Calculated properties

Task: estimate the vdW-DF result for ZrV₂S₃Se₃ (space group P3m1, #156) (remark: another spin order may be lower).
Answer: magnetic moment 2.13 μB per formula unit

Q: What does r2SCAN meta-GGA give for Sc3HfN4 (space group P63/mmc) (remark: the magnetic order is undecided)?
A: The magnetic moment is 0.41 μB per formula unit.

Q: What does MS2 give for MnAs2O6 (space group P-31m) (remark: other calculations of this phase find no net moment)?
A: The magnetic moment is 5.00 μB per formula unit.

Task: estimate the DFT-LDA result for Mn₄FeIr₃ (space group I4/mmm, #139) (remark: another spin order may be lower).
Answer: total spin moment 14.42 μB/formula unit